ZrVSb (space group I4/mmm) / r2SCAN / second-order elastic constant C11: 154 GPa / second-order elastic constant C12: 100 GPa / second-order elastic constant C13: 95.2 GPa / second-order elastic constant C33: 157 GPa / second-order elastic constant C44: 37.4 GPa / second-order elastic constant C66: 120 GPa
ZnInGaTe4 (space group I-4) / r2SCAN+rVV10 / second-order elastic constant C11: 49.5 GPa / second-order elastic constant C12: 21.5 GPa / second-order elastic constant C13: 27.9 GPa / second-order elastic constant C33: 50.6 GPa / second-order elastic constant C44: 27.9 GPa / second-order elastic constant C66: 23.7 GPa
MoO3-II (space group P21/m) / r2SCAN+rVV10 / second-order elastic constant C46: 2.3 GPa
Sr3Mg (space group P4/mmm) / r2SCAN / second-order elastic constant C11: 25.0 GPa / second-order elastic constant C12: 6.8 GPa / second-order elastic constant C13: 12.3 GPa / second-order elastic constant C33: 20.9 GPa / second-order elastic constant C44: 11.9 GPa / second-order elastic constant C66: 10.7 GPa
Mn3B4 (space group Immm) / r2SCAN / second-order elastic constant C11: 555 GPa / second-order elastic constant C12: 140 GPa / second-order elastic constant C13: 115 GPa / second-order elastic constant C22: 378 GPa / second-order elastic constant C23: 121 GPa / second-order elastic constant C33: 533 GPa
Hf4ZrC5 (space group I4/m) / r2SCAN / second-order elastic constant C16: 8.2 GPa
CaCoNiAs2 (space group I-4m2) / r2SCAN / second-order elastic constant C11: 191 GPa / second-order elastic constant C12: 43.4 GPa / second-order elastic constant C13: 60.7 GPa / second-order elastic constant C33: 101 GPa / second-order elastic constant C44: 63.4 GPa / second-order elastic constant C66: 53.3 GPa
ScHf4N5 (space group I4/m) / r2SCAN / second-order elastic constant C16: 37.3 GPa
Y2Cu (space group Pnma) / r2SCAN / second-order elastic constant C11: 75.8 GPa / second-order elastic constant C12: 35.4 GPa / second-order elastic constant C13: 51.0 GPa / second-order elastic constant C22: 94.4 GPa / second-order elastic constant C23: 37.6 GPa / second-order elastic constant C33: 91.7 GPa
CuSO4 (space group P21/m) / r2SCAN+rVV10 / second-order elastic constant C44: 13.3 GPa / second-order elastic constant C55: 11.7 GPa / second-order elastic constant C66: 31.7 GPa / second-order elastic constant C15: 2.9 GPa / second-order elastic constant C25: -1.4 GPa / second-order elastic constant C35: 3.4 GPa
CsLaP4O12 (space group P21) / r2SCAN / second-order elastic constant C44: 30.5 GPa / second-order elastic constant C55: 21.4 GPa / second-order elastic constant C66: 24.3 GPa / second-order elastic constant C15: 2.6 GPa / second-order elastic constant C25: 7.5 GPa / second-order elastic constant C35: -0.7 GPa
Yb2Ag7 (space group Cmcm) / r2SCAN / second-order elastic constant C11: 128 GPa / second-order elastic constant C12: 59.5 GPa / second-order elastic constant C13: 53.3 GPa / second-order elastic constant C22: 120 GPa / second-order elastic constant C23: 52.7 GPa / second-order elastic constant C33: 128 GPa